DFT results

Q: What does PET-OMat-S (machine-learned potential) give for MgCuAl (P-62m, No. 189)?
A: The cell volume is 147.7 Å³ and the number of formula units Z is 3.